Computed values

| Crystal | Symmetry | Case | Theory | Remark | Result |
|---|---|---|---|---|---|
| Mg2HfO4 | C2/m | interstitial O | r2SCAN with HSE06 band edges | further charges may be stable | transition level ε(0/+) measured from the VBM 1.09 eV; donor ionization energy (0/+) 4.39 eV |
| BeCN$_2$ | I$\bar{4}$m2 | Be vacancy (V$_\text{Be}$) | r2SCAN with HSE06 band edges | further charges may be stable | transition level ε(2−/−) measured from the VBM 2.22 eV; transition level ε(2−/−) measured down from the CBM 2.79 eV |
| AgCuZnSnSe$_4$ | I$\bar{4}$ | interstitial H (H$_\text{i}$) | r2SCAN+rVV10 with HSE06 band edges | - | transition level ε(0/+) measured from the VBM 0.78 eV; donor ionization energy (0/+) 0.01 eV |
| 3C-SiC | F-43m | O on C's site next to interstitial H | r2SCAN | - | transition level ε(+/3+) measured from the VBM -0.01 eV |
| In(SeO$_3$)(OH) | P$\bar{1}$ | Mg atom occupying an In lattice site (Mg$_\text{In}$), Wyckoff position 2i (0.31, 0.69, 0.49) | DD-RSH-CAM | - | transition level ε(+/2+) measured from the VBM 1.25 eV; transition level ε(+/2+) measured down from the CBM 5.63 eV; transition level ε(−/+) measured from the VBM 2.08 eV; transition level ε(−/+) measured down from the CBM 4.81 eV |
| PdGeO4 | C2/m | Pd vacancy | r2SCAN+rVV10 with HSE06 band edges | - | transition level ε(+/2+) measured from the VBM 0.32 eV; transition level ε(+/2+) measured down from the CBM 2.79 eV; transition level ε(0/+) measured from the VBM 1.19 eV; donor ionization energy (0/+) 1.92 eV; acceptor ionization energy (−/0) 1.92 eV; transition level ε(−/0) measured down from the CBM 1.19 eV |
| ordered In$_{0.5}$Al$_{0.5}$Sb | I$\bar{4}$2d | Al vacancy (V$_\text{Al}$) | HSE06 | further charges may be stable | transition level ε(−/+) measured from the VBM 0.40 eV; transition level ε(−/+) measured down from the CBM 0.93 eV; transition level ε(2−/−) measured down from the CBM 0.78 eV; transition level ε(3−/2−) measured from the VBM 0.89 eV; transition level ε(3−/2−) measured down from the CBM 0.44 eV |
| β-silicon nitride | - | B-C pair (B$_\text{Si}$–C$_\text{N}$) | HSE06 | - | transition level ε(2−/−) measured from the VBM 3.12 eV; transition level ε(2−/−) measured down from the CBM 2.65 eV |
| 6H-ZnS | P63mc | interstitial S | r2SCAN with HSE06 band edges | - | transition level ε(0/+) measured from the VBM 0.67 eV; donor ionization energy (0/+) 2.72 eV; transition level ε(2−/0) measured from the VBM 3.17 eV; transition level ε(2−/0) measured down from the CBM 0.22 eV |
| rutile titanium dioxide | - | Ag atom occupying a Ti lattice site (Ag$_\text{Ti}$) | HSE06 | - | transition level ε(3−/2−) measured from the VBM 1.86 eV; transition level ε(3−/2−) measured down from the CBM 1.54 eV |
| diamond-cubic Ge | Fd-3m | S on Ge's site next to interstitial O | HSE06 | at or just beyond a band edge in HSE06 | acceptor ionization energy (−/0) 0.82 eV; transition level ε(−/0) measured down from the CBM -0.07 eV |
| Sc$_3$GaTe$_6$ | Cmc2$_1$ | Te vacancy (V$_\text{Te}$), on the 8b lattice site at 0.16, 0.04, 0.3 | r2SCAN+rVV10 with HSE06 band edges | further charges may be stable | transition level ε(+/2+) measured from the VBM 0.94 eV; transition level ε(+/2+) measured down from the CBM 0.11 eV; transition level ε(0/+) measured from the VBM 1.03 eV; donor ionization energy (0/+) 0.03 eV |
| ordered Ga$_{1.5}$Al$_{0.5}$O$_3$ | R$\bar{3}$ | Si atom occupying a Ga lattice site (Si$_\text{Ga}$), 6c (0, 0, 0.07) | r2SCAN with HSE06 band edges | - | transition level ε(0/+) measured from the VBM 5.25 eV; donor ionization energy (0/+) 0.02 eV |
| α-magnesium pyrovanadate | - | Si atom occupying a vanadium lattice site (Si$_\text{V}$), at (0.19, 0.02, 0.81) on a 4e lattice site | HSE06 | further charges may be stable | acceptor ionization energy (−/0) 1.25 eV; transition level ε(−/0) measured down from the CBM 3.54 eV |
| ordered Sc$_{0.125}$Al$_{0.875}$N | Cm | Al vacancy (V$_\text{Al}$), 2a site at (0.51, 0, 0.01) | HSE06 | further charges may be stable | transition level ε(2−/−) measured from the VBM 2.28 eV; transition level ε(2−/−) measured down from the CBM 3.10 eV; transition level ε(3−/2−) measured from the VBM 2.78 eV; transition level ε(3−/2−) measured down from the CBM 2.60 eV |
| ordered Mg$_{0.5}$Zn$_{0.5}$O | P3m1 | F atom occupying an O lattice site (F$_\text{O}$), 1a site at (0, 0, 0.61) | HSE06 | - | transition level ε(0/+) measured from the VBM 3.46 eV; donor ionization energy (0/+) 0.08 eV |
| ordered Ga$_{0.5}$Al$_{0.5}$P | P$\bar{4}$m2 | interstitial H (H$_\text{i}$) | DD-RSH-CAM | - | transition level ε(−/+) measured from the VBM 1.33 eV; transition level ε(−/+) measured down from the CBM 1.07 eV |
| InSbO$_4$ (indium antimonate) | P2$_1$/c | O vacancy (V$_\text{O}$), at (0.17, 0.17, 0.37) on a 4e lattice site | r2SCAN with HSE06 band edges | further charges may be stable | transition level ε(+/2+) measured from the VBM 1.97 eV; transition level ε(+/2+) measured down from the CBM 0.77 eV; transition level ε(0/+) measured from the VBM 2.00 eV; donor ionization energy (0/+) 0.74 eV |
| Ca$_2$Bi$_2$Se$_5$ | P$\bar{3}$m1 | antisite Bi on the Ca sublattice (Bi$_\text{Ca}$) | r2SCAN+rVV10 with HSE06 band edges | further charges may be stable | transition level ε(0/+) measured from the VBM 1.44 eV; donor ionization energy (0/+) 0.01 eV |
| BaMg(CO$_3$)$_2$ (barium magnesium carbonate) | R$\bar{3}$c | antisite Ba on the Mg sublattice (Ba$_\text{Mg}$) | r2SCAN with HSE06 band edges | further charges may be stable | transition level ε(0/+) measured from the VBM 1.17 eV; donor ionization energy (0/+) 5.11 eV; transition level ε(2−/0) measured from the VBM 5.20 eV; transition level ε(2−/0) measured down from the CBM 1.08 eV |
| TeSeO4 | Cc | Al on Te's site | r2SCAN with HSE06 band edges | further charges may be stable | transition level ε(3−/−) measured from the VBM 2.73 eV; transition level ε(3−/−) measured down from the CBM 1.46 eV |
| BiSb$_3$Te$_6$ | R$\bar{3}$m | Sb vacancy (V$_\text{Sb}$) | r2SCAN+rVV10 with HSE06 band edges | - | acceptor ionization energy (−/0) 0.00 eV; transition level ε(−/0) measured down from the CBM 0.52 eV; transition level ε(2−/−) measured from the VBM 0.00 eV; transition level ε(2−/−) measured down from the CBM 0.52 eV; transition level ε(3−/2−) measured from the VBM 0.01 eV; transition level ε(3−/2−) measured down from the CBM 0.51 eV |
| B4 zinc oxide | - | N-vacancy pair (N$_\text{O}$–V$_\text{O}$) | PBE0 | - | transition level ε(+/2+) measured from the VBM 0.92 eV; transition level ε(−/+) measured from the VBM 2.50 eV |
| CuAlGeS$_4$ | I$\bar{4}$ | Sb atom occupying a Ge lattice site (Sb$_\text{Ge}$) | r2SCAN with HSE06 band edges | - | transition level ε(0/+) measured from the VBM 1.36 eV; donor ionization energy (0/+) 1.61 eV; acceptor ionization energy (−/0) 1.73 eV; transition level ε(−/0) measured down from the CBM 1.24 eV |
| Ag$_2$Ga$_2$Se$_3$S | C2 | N atom occupying a Se lattice site (N$_\text{Se}$), 4c (0.24, 0.24, 0.27) | r2SCAN with HSE06 band edges | - | acceptor ionization energy (−/0) 0.03 eV; transition level ε(−/0) measured down from the CBM 1.62 eV |
| ordered Mg$_{0.5}$Cd$_{0.5}$Te | P$\bar{4}$m2 | Al atom occupying a Mg lattice site (Al$_\text{Mg}$) | HSE06 | - | transition level ε(0/+) measured from the VBM 2.34 eV; donor ionization energy (0/+) 0.03 eV |
| ordered Ga$_{0.25}$Al$_{0.75}$P | P$\bar{4}$3m | antisite P on the Al sublattice (P$_\text{Al}$) | r2SCAN with HSE06 band edges | - | transition level ε(+/2+) measured from the VBM 1.26 eV; transition level ε(+/2+) measured down from the CBM 1.06 eV; transition level ε(0/+) measured from the VBM 1.59 eV; donor ionization energy (0/+) 0.73 eV; acceptor ionization energy (−/0) 2.22 eV; transition level ε(−/0) measured down from the CBM 0.10 eV |
| Ba$_3$Bi$_2$(PO$_4$)$_4$ | C2/c | K atom occupying a Ba lattice site (K$_\text{Ba}$), 8f site at (0.22, 0.06, 0.77) | r2SCAN with HSE06 band edges | further charges may be stable | acceptor ionization energy (−/0) 1.53 eV; transition level ε(−/0) measured down from the CBM 4.00 eV |
| CsNaTiO3 | Cmcm | Ti on Na's site | HSE06 | further charges may be stable | transition level ε(2+/3+) measured from the VBM 2.81 eV; transition level ε(2+/3+) measured down from the CBM 2.35 eV; transition level ε(+/2+) measured from the VBM 3.97 eV; transition level ε(+/2+) measured down from the CBM 1.20 eV; transition level ε(−/+) measured from the VBM 4.60 eV; transition level ε(−/+) measured down from the CBM 0.56 eV |
| wurtzite aluminum nitride | - | N-N pair (N$_\text{i}$–N$_\text{i}$) | HSE06 | the host may rearrange around N_i–N_i(-4); N_i–N_i(-4) may not be converged; N_i–N_i(-6) is lower with its parts further apart; the host may rearrange around N_i–N_i(-6); N_i–N_i(-6) may not be converged; at or just beyond a band edge in HSE06 | transition level ε(6−/4−) measured from the VBM 5.92 eV; transition level ε(6−/4−) measured down from the CBM -0.32 eV |
| cubic strontium titanate | - | Hf atom occupying a Sr lattice site (Hf$_\text{Sr}$) | DD-RSH-CAM | further charges may be stable; The perfect crystal gains by a distortion that a defect or a carrier set off in another calculation, so it is probably unstable at 0 K, and these numbers are for the undistorted form | transition level ε(+/2+) measured from the VBM 3.70 eV |
| AgZn$_2$GaO$_4$ | I$\bar{4}$2m | Ni atom occupying a Zn lattice site (Ni$_\text{Zn}$) | r2SCAN with HSE06 band edges | further charges may be stable | transition level ε(0/+) measured from the VBM 0.86 eV; donor ionization energy (0/+) 0.79 eV |